First-principles data

1. Ac5Ta2O12 in No. 12: r2SCAN mean electron effective mass 13.00 m_e